Computed values

Crystal & Symmetry & Case & Theory & Remark & Result \\
\hline
dysprosium chromite (DyCrO$_{3}$) & Pnma, orthorhombic & - & r²SCAN+U & - & density-of-states mass of conduction electrons 3.8 mₑ; CB effective density of states at room temperature 1.9e+20 cm⁻³; ΔE to next CB (same spin) 0.00 eV; hole mass 3.8 mₑ; DOS effective mass m*$_{DOS}$ (holes) 7.7 mₑ; effective valence band density of states (300 K) 5.4e+20 cm⁻³ \\
InGaBi$_{2}$ & P3m1, trigonal & - & PET-MAD-S 1.6 (machine-learned potential) & metallic, and in good metals electrons carry most of the heat; the lattice part leaves out scattering by electrons, so may be too high & lowest zone-centre optic mode frequency (negative when imaginary) 20.67 1/cm; lattice thermal conductivity (κ$_{xx}$ + κ$_{yy}$ + κ$_{zz}$)/3 at room temperature 6.224 W m-1 K-1; lattice thermal conductivity κ$_{⊥}$ (normal to c) at room temperature 6.737 W m-1 K-1; lattice thermal conductivity in the c direction at room temperature 5.199 W m-1 K-1; directionally averaged lattice thermal conductivity at room temperature without isotope scattering 6.245 W m-1 K-1 \\
NaTm(SO$_{4}$)$_{2}$ & P2$_{1}$/m, monoclinic & - & r²SCAN & - & heat of formation -2.26 eV atom⁻¹ \\
TiCo$_{2}$Si$_{6}$ & P-3m1, trigonal & -1% isotropic strain within the (11-20) plane & TM & - & DOS near E$_{F}$ (about ±0.2 eV) 0.355 states/eV per atom \\
Ca2B6O11 & P21/c & O vacancy, site 4e at 0.07 0.2 0.15 & r²SCAN with HSE06 band edges & further charges may be stable & zero-phonon energy for hole capture at a centre of charge +1 4.00 eV; lattice reorganization energy λ (h⁺ capture, initial q = +1) 2.45 eV; average phonon energy ⟨ħω⟩ for hole trapping at a defect of charge +1 98 meV; lower-bound Huang-Rhys factor for capture of a hole by the defect with charge +1 24.9; classical energy barrier for hole capture by multiphonon emission at charge +1 0.25 eV; emission maximum assuming radiative hole capture by a center of charge +1 1.56 eV \\
Hf$_{2}$TiRu$_{3}$Al$_{6}$ & Imm2, orthorhombic & - & PET-MAD-S 1.6 (machine-learned potential) & - & mean atomic volume 15.3 Å^3/atom \\
LiLaSb2 & P4/nmm & - & r²SCAN+rVV10 & - & C$_{abs}$/V of a small sphere in water (400–700 nm) 13 μm²/μm³; C$_{abs}$/V of a small sphere in water (700–1350 nm) 9.6 μm²/μm³ \\
YZr$_{5}$ & Cm, monoclinic & - & r²SCAN & - & density of states at the Fermi level 0.67 per eV per atom \\
Ti6InGa & P-6m2 & - & r²SCAN & - & magnitude of the Ga quadrupole coupling constant 1.99 MHz; maximum gallium nuclear quadrupole resonance (NQR) frequency 0.997 MHz \\
Zr$_{2}$VS$_{4}$Te$_{2}$ & Cm, monoclinic & under +3% shear between [010] and [001] & PBEsol+DMFT & - & largest paramagnetic-state d-shell local moment at long times 1.412 Bohr magnetons; largest equal-time local magnetic moment of any d shell 2.140 Bohr magnetons; QP mass enhancement 2.190 \\
Bi$_{3}$InSe$_{6}$ & R3m, rhombohedral & n-type carriers & HSE06 + spin-orbit coupling & - & Seebeck coefficient α for a doping density of 1e+18/cm³ at 900 K -146 uV/K; Seebeck coefficient α for a doping density of 1e+19/cm³ at 900 K -205 uV/K; Seebeck coefficient α for a doping density of 1e+20/cm³ at 900 K -89 uV/K \\
Ti4Mo3Pd & Pmmm & - & r²SCAN & - & L* value 80; CIELAB red-green coordinate a* 1; CIELAB b* 3; chroma (C*$_{ab}$) 3 \\